Task: estimate the DFT-PBEsol result for Li$_{6}$Cu$_{2}$In [Immm] (remark: without LO-TO splitting).
Answer: top optical phonon 420 cm-1

Task: estimate the DFT-PBEsol result for Ba2Zn3Sn [Pmm2] (remark: without LO-TO splitting).
Answer: top optical phonon 178 cm-1

Q: What does DFT-PBEsol give for CaZn$_{2}$In [P4/mmm] (at the lattice parameters of CaAu$_{2}$In) (remark: without LO-TO splitting)?
A: The top optical phonon is 206 cm-1.

Task: estimate the r2SCAN+U+rVV10 result for Sr$_{4}$Mn$_{3}$O$_{8}$Cl$_{2}$ [I4/mmm] (remark: without LO-TO splitting).
Answer: top optical phonon 639 cm-1

Task: estimate the DFT-r2SCAN result for NiAs-type CrS [P63/mmc] (on the lattice of NbS) (remark: doubtful; without LO-TO splitting).
Answer: top optical phonon 256 cm-1

Task: estimate the r2SCAN+U result for ZnFeO(PO$_{4}$) [Cc] (remark: without LO-TO splitting).
Answer: top optical phonon 1068 cm-1

Q: What does BEEF-vdW give for Ti$_{2}$InC MAX phase (remark: without LO-TO splitting)?
A: The top optical phonon is 619 cm-1.

Q: What does DFT-PBEsol give for Mg2STe [R3m] (remark: without LO-TO splitting)?
A: The top optical phonon is 367 cm-1.

Task: estimate the DFT-HSE06 result for In$_{2}$AlNSb$_{2}$ [P3m1] (remark: without LO-TO splitting).
Answer: top optical phonon 696 cm-1

Q: What does PET-OMAD-S (machine-learned potential) give for Mg$_{2}$YAs$_{2}$ [P$\bar{3}$m1] (remark: without LO-TO splitting)?
A: The top optical phonon is 290 cm-1.

Task: estimate the DFT-PBEsol result for Ge$_{2}$N$_{2}$O [Imm2] (remark: without LO-TO splitting).
Answer: top optical phonon 874 cm-1

Q: What does DFT-r2SCAN give for SrIrF$_{6}$ [Fm$\bar{3}$m] (remark: has imaginary modes; without LO-TO splitting)?
A: The top optical phonon is 656 cm-1.

Q: What does DFT-PBEsol give for SrPtZn [P$\bar{6}$m2] (remark: without LO-TO splitting)?
A: The top optical phonon is 202 cm-1.

Task: estimate the DFT-PBEsol result for Y2CuAg [Amm2] (remark: without LO-TO splitting).
Answer: top optical phonon 168 cm-1

Task: estimate the DFT-r2SCAN result for Cu$_{2}$ZnO$_{4}$ [I4$_{1}$/amd] (remark: without LO-TO splitting).
Answer: top optical phonon 696 cm-1

Q: What does DFT-r2SCAN give for Sr$_{2}$P$_{2}$O$_{7}$ [C2/m] (remark: has imaginary modes; without LO-TO splitting)?
A: The top optical phonon is 1100 cm-1.

Q: What does vdW-DF2 give for CaTc2O8 [P-3m1] (remark: without LO-TO splitting)?
A: The top optical phonon is 894 cm-1.

Task: estimate the rVV10 result for Ca2FeO3Br [P4/nmm] (remark: not the ground state; without LO-TO splitting).
Answer: top optical phonon 599 cm-1

Task: estimate the DFT-r2SCAN result for Ba$_{3}$Sc$_{2}$S$_{6}$ [I4/mmm] (at the lattice parameters of Ba$_{3}$Lu$_{2}$S$_{6}$) (remark: without LO-TO splitting).
Answer: top optical phonon 409 cm-1

Q: What does DFT-r2SCAN give for alpha′-Ag3In [Pm-3m] (remark: without LO-TO splitting)?
A: The top optical phonon is 148 cm-1.

Q: What does DFT-r2SCAN give for TiMo$_{2}$TaSi$_{4}$ [Pmm2] (remark: without LO-TO splitting)?
A: The top optical phonon is 421 cm-1.

Q: What does DFT-r2SCAN give for LiMgPdPb [F$\bar{4}$3m] (remark: without LO-TO splitting)?
A: The top optical phonon is 315 cm-1.

Task: estimate the DFT-r2SCAN result for Sc2YN3 [Pmmn] (remark: without LO-TO splitting).
Answer: top optical phonon 642 cm-1

Q: What does DFT-PBEsol give for Ga$_{5}$N$_{4}$P [Imm2] (remark: without LO-TO splitting)?
A: The top optical phonon is 648 cm-1.